Computed values

| Crystal | Space group | Theory | Result |
|---|---|---|---|
| Al3Cu2Mg | P4/mmm | r²SCAN | volume of the conventional unit cell 88.94 Å³; number of atoms in the cell 6 |
| Ir2MnHf | Fm-3m | HSE03 | unit cell volume (Z = 4) 255.1 Å³ |